Computed values

HSE06+D3 predicts that Sr2SI2 [R-3m] has a ρ of 4.079 g/cm³, a mean nearest-neighbour distance of 3.140 Å, a cell length a of 4.476 Å, a lattice parameter c of 32.46 Å and an average nearest-neighbor distance at the 6-coordinate S site of 3.079 Å.
HISS gives a 2D slab of monoclinic CuF3 [C2/m] (2 layers thick) a calculated bandgap energy of 4.56 eV.